{"compound": "CuCdGaS3", "space_group": "Cm", "method": "r2SCAN meta-GGA", "VB1–VB2 splitting [eV]": 0.24}
{"compound": "NaCe2N3", "space_group": "Immm", "method": "r2SCAN meta-GGA", "VB1–VB2 splitting [eV]": 0.02}
{"compound": "K2Pb(SeO4)2", "space_group": "R-3m", "method": "r2SCAN meta-GGA", "VB1–VB2 splitting [eV]": 0.43}
{"compound": "tetragonal lanthanum oxide chloride", "method": "r2SCAN meta-GGA", "VB1–VB2 splitting [eV]": 0.00}
{"compound": "Rb2Hg3Te4", "space_group": "Pbcn", "method": "r²SCAN+rVV10", "VB1–VB2 splitting [eV]": 0.00}
{"compound": "Fr2KGa3F12", "space_group": "R-3m", "method": "r2SCAN meta-GGA", "VB1–VB2 splitting [eV]": 0.00}
{"compound": "Cs2PtH4", "space_group": "P42/mnm", "method": "r2SCAN meta-GGA", "VB1–VB2 splitting [eV]": 0.00}
{"compound": "Li3BiZn2O6", "space_group": "C2/m", "method": "r2SCAN meta-GGA", "VB1–VB2 splitting [eV]": 0.00}
{"compound": "C7H9LiO9S", "space_group": "P-1", "method": "r²SCAN+rVV10", "VB1–VB2 splitting [eV]": 0.80}
{"compound": "BaYMgNbO6", "space_group": "P1", "method": "r2SCAN meta-GGA", "VB1–VB2 splitting [eV]": 0.10}
{"compound": "Sr6Bi2AsN", "space_group": "P21/c", "method": "r²SCAN+rVV10", "VB1–VB2 splitting [eV]": 0.00}
{"compound": "K3InBi2", "space_group": "Ibam", "method": "r²SCAN+rVV10", "VB1–VB2 splitting [eV]": 0.00}